Task: estimate the r2SCAN result for tetragonal AgAl3Ca (space group I4mm, tetragonal).
Answer: principal EFG component Vzz at the Ca site 1.61 ×10²¹ V/m², asymmetry parameter of the electric field gradient at Ca 0.00, absolute value of eQV_zz/h at the calcium nucleus 1.59 MHz, highest zero-field quadrupole resonance frequency of the Ca nuclei 0.341 MHz, principal EFG component Vzz at the Ag site -7.44 ×10²¹ V/m² and asymmetry parameter of the electric field gradient at Ag 0.00

Q: What does r2SCAN give for orthorhombic La2RuY (space group Cmcm, orthorhombic)?
A: The principal EFG component Vzz at the La site is -7.73 ×10²¹ V/m², the asymmetry parameter of the electric field gradient at La is 0.80, the absolute value of eQV_zz/h at the lanthanum nucleus is 38.5 MHz, the highest zero-field quadrupole resonance frequency of the La nuclei is 7.69 MHz, the principal EFG component Vzz at the Y site is -6.89 ×10²¹ V/m² and the asymmetry parameter of the electric field gradient at Y is 0.82.